When LaTcSi in P213 is calculated with DFT (r2SCAN), the net magnetization is 0.00 Bohr magnetons per atom. We ran DFT (r2SCAN) on InNbS<sub>2</sub> in P-6m2 and found that its net magnetization is 0.00 Bohr magnetons per atom. When IrTeBr in P3m1 is calculated with DFT (r2SCAN), the net magnetization is 0.00 Bohr magnetons per atom. When TlBiCl<sub>6</sub> in C2/m is calculated with optB88-vdW, the net magnetization is 0.00 Bohr magnetons per atom. We ran DFT (r2SCAN) on La<sub>3</sub>Rh<sub>2</sub>Si<sub>3</sub> in Cmcm and found that its net magnetization is 0.00 Bohr magnetons per atom. We ran r²SCAN+rVV10 on ordered FrBaAs<sub>0.5</sub>P<sub>0.5</sub> in P4mm and found that its net magnetization is 0.00 Bohr magnetons per atom. When SrClF in P-62m is calculated with DFT (r2SCAN), the net magnetization is 0.00 Bohr magnetons per atom. We ran r²SCAN+rVV10 on TlGeI<sub>2</sub>Br in Pc and found that its net magnetization is 0.00 Bohr magnetons per atom. We ran DFT (r2SCAN) on LiAgHgO<sub>2</sub> in Cc and found that its net magnetization is 0.00 Bohr magnetons per atom. We ran DFT (r2SCAN) on Y<sub>2</sub>AgAu in Fm-3m and found that its net magnetization is 0.00 Bohr magnetons per atom. We ran r²SCAN+rVV10 on NaSn2F5 in I4/mmm and found that its net magnetization is 0.00 Bohr magnetons per atom. When ScFeGa<sub>5</sub> in P4/mmm is calculated with DFT (r2SCAN), the net magnetization is 0.00 Bohr magnetons per atom.